Computed values

r2SCAN+U predicts that monoclinic RaCr(PO4)2 [C2/m] has a mean electron effective mass of 1.30 m_e.
r²SCAN predicts that triclinic YCuSe2 [P1] has a mean electron effective mass of 0.60 m_e.
r²SCAN predicts that orthorhombic Pb4Ti2Ta2O13 [Imm2] has a mean electron effective mass of 0.38 m_e.
r²SCAN gives monoclinic Ba2BiNpO6 [C2/m] a mean electron effective mass of 22.00 m_e.
HSE gives rhombohedral GeSi13 [R3m] a mean electron effective mass of 0.26 m_e.
HSE predicts that brownmillerite-type Ca2MnGaO5 [Ima2] has a mean electron effective mass of 0.42 m_e.
r²SCAN predicts that cubic Rb2KAlF6 [Fm-3m] has a mean electron effective mass of 0.51 m_e.
r2SCAN+rVV10 predicts that KNa2Sn2Br7 [Imm2] has a mean electron effective mass of 0.27 m_e.
r²SCAN predicts that Fr3Pt2O4 [Cmcm] has a mean electron effective mass of 7.50 m_e.
r²SCAN predicts that monoclinic Li2SnO3 has a mean electron effective mass of 0.46 m_e.
mBJ gives hexagonal MgWN2 [P63/mmc] ((0001) biaxial strain, ε∥ = +2%, ε⊥ = 0) a mean electron effective mass of 0.46 m_e.
optB88-vdW gives trigonal KIrSe2 [P-3m1] a mean electron effective mass of 0.38 m_e.
MS0 predicts that cubic ZnTiF6 [Fm-3m] (remark: doubtful) has a mean electron effective mass of 7.70 m_e.
r²SCAN gives sodalite-type Sr4Al6O12S a mean electron effective mass of 0.44 m_e.
r2SCAN+U+rVV10 predicts that Co(OH)2 [C2/m] has a mean electron effective mass of 0.44 m_e.
r2SCAN+rVV10 predicts that orthorhombic Ba4PoSe3 [Pmmm] has a mean electron effective mass of 0.43 m_e.